Computed values

Compound  Symmetry  Method  Unit cell volume (8 atoms) [Å³]  Volume per atom [Å³]
CdInSbTe  Pmn21, no. 31  r2SCAN+rVV10  277.7  34.71